First-principles data

DFT-r2SCAN run on TiSnO₄ [I4₁md] finished: Fröhlich effective mass for holes = 1.7 m0, Fröhlich-model mass m* of conduction electrons = 1.2 m0
DFT-r2SCAN run on MgCdSn2As4 [I-4] finished: Fröhlich effective mass for holes = 0.31 m0, Fröhlich-model mass m* of conduction electrons = 0.051 m0
DFT-r2SCAN run on BeSiP₂ [I-42d] finished: Fröhlich effective mass for holes = 0.55 m0, Fröhlich-model mass m* of conduction electrons = 0.37 m0
DFT-r2SCAN run on AZTS [I-42m] finished: Fröhlich effective mass for holes = 0.71 m0, Fröhlich-model mass m* of conduction electrons = 0.15 m0